C$_{10}$H$_6$S$_2$ (P$\bar{1}$); rVV10; conduction-band effective mass 1.45 m_e
B$_6$O$_{12}$TeZn$_4$ (I$\bar{4}$3m); DFT (r2SCAN); conduction-band effective mass 0.45 m_e
CaTiSnO5 (C2/c); DFT (PBEsol); conduction-band effective mass 0.47 m_e
Au$_3$CsK$_2$P$_2$ (R$\bar{3}$m); r2SCAN+rVV10; conduction-band effective mass 0.29 m_e
Au$_3$CsNa$_2$Sb$_2$ (R$\bar{3}$m); r2SCAN+rVV10; conduction-band effective mass 0.19 m_e
HfZr2Ni4Sb4 (I-42m); DFT (r2SCAN); conduction-band effective mass 0.84 m_e
Cl$_6$In$_2$SnTl$_2$ (C2/m); r2SCAN+rVV10; conduction-band effective mass 0.46 m_e
Bi$_4$BrNbO$_8$ (Pbcn); DFT (r2SCAN); conduction-band effective mass 0.37 m_e
CsK4Br5 (Immm); r2SCAN+rVV10; conduction-band effective mass 0.39 m_e
BaC$_2$K$_2$O$_6$ (R$\bar{3}$m); DFT (r2SCAN); conduction-band effective mass 0.75 m_e
ordered Na$_{0.5}$Li$_{1.5}$SrSe$_2$ (Cm); hybrid DFT (HSE06); conduction-band effective mass 0.26 m_e
HgPbS$_2$ (P3m1); DFT (PBEsol); conduction-band effective mass 0.15 m_e
C$_6$H$_8$CdI$_2$N$_4$ (C2/c); r2SCAN+rVV10; conduction-band effective mass 2.10 m_e
F$_6$NaPdRb$_2$ (I4/mmm); DFT (r2SCAN); conduction-band effective mass 3.10 m_e
C$_{12}$H$_8$O$_4$S$_4$ (C222$_1$), under biaxial strain of +1.2% in the (001) plane; r2SCAN+D3(BJ); conduction-band effective mass 1.90 m_e
Mn3CrO8 (P63mc); r2SCAN+U; conduction-band effective mass 5.10 m_e
Br$_2$OSr$_2$ (Ibam); r2SCAN+rVV10; conduction-band effective mass 0.37 m_e
LiO$_6$TaTe (R3); DFT (r2SCAN); conduction-band effective mass 0.65 m_e
C4H6I2N2Zn (Cmcm), at 2 GPa; rVV10 (remark: doubtful); conduction-band effective mass 1.90 m_e
C5H6N4O (P21); r2SCAN+rVV10; conduction-band effective mass 6.70 m_e
Sr6Sn2NF (Fm-3m); r2SCAN+rVV10; conduction-band effective mass 0.09 m_e
SnTe$_3$Zr (Pnma); r2SCAN+rVV10; conduction-band effective mass 0.53 m_e
Mg$_6$NPSb$_2$ (Fm$\bar{3}$m); DFT (r2SCAN); conduction-band effective mass 0.26 m_e
Ag2FeGeSe4 (Pmn21); hybrid DFT (HSE06) (remark: not the ground state); conduction-band effective mass 0.13 m_e